Formula	Space group	Functional	Result
Sc2InC MAX phase	-	DFT (r2SCAN)	average volume per atom 19 A^3/atom
GeH3Cl	Cmc21	r2SCAN+D4	calculated density 2.29 g cm⁻³; ΔE vs. competing phases 43 meV atom⁻¹